TiMnSn₄ [P6₂22] was studied in r2SCAN meta-GGA, where its cell volume V (Z = 3) equals 393.7 Å³ and its volume per atom equals 21.87 Å³.

Y₃Fe₂In [P4/mmm] was studied in GGA-PBEsol, where its cell volume V equals 126.4 Å³, its number of formula units Z equals 1 and its volume per atom equals 21.07 Å³.

ZnS [R3m] was studied in PET-MAD-S 1.6 (machine-learned potential), where its cell volume V (hexagonal axes) equals 470.3 Å³ and its number of atoms in the cell equals 24.

Within PET-OMat-S (machine-learned potential), TaAg₅Zn₄ [P4/mmm] is found to have a cell volume V of 164.6 Å³ and a number of atoms in the cell of 10.